We ran r2SCAN's bands fitted to HSE06's (with spin-orbit coupling) on GaCl2 [Pnna, No. 52] and found that its band gap of the bands used, in HSE06 with spin-orbit coupling is 4.81 eV. We ran r2SCAN's bands fitted to HSE06's (with spin-orbit coupling) on KGaSb4 [Pnma, No. 62] (temperature: 600, bands: hse06, carriers: holes, doping: 19) and found that its band gap of the bands used, in HSE06 with spin-orbit coupling is 0.71 eV. We ran r2SCAN's bands fitted to HSE06's (with spin-orbit coupling) on corundum (Al2O3) and found that its band gap of the bands used, in HSE06 with spin-orbit coupling is 8.15 eV. When wurtzite CdS is calculated with r2SCAN's bands fitted to HSE06's (with spin-orbit coupling), the band gap of the bands used, in HSE06 with spin-orbit coupling is 2.21 eV. We ran r2SCAN's bands fitted to HSE06's (with spin-orbit coupling) on AgCuCdSiTe4 [I-4, No. 82] and found that its band gap of the bands used, in HSE06 with spin-orbit coupling is 0.92 eV. When SrZrN2 [R-3m] is calculated with r2SCAN's bands fitted to HSE06's (with spin-orbit coupling), the band gap of the bands used, in HSE06 with spin-orbit coupling is 1.13 eV. We ran r2SCAN's bands fitted to HSE06's (with spin-orbit coupling) on Zn2Sn2Sb3P [C2, No. 5] (temperature: 900, bands: hse06, carriers: electrons, doping: 19) and found that its band gap of the bands used, in HSE06 with spin-orbit coupling is 0.55 eV.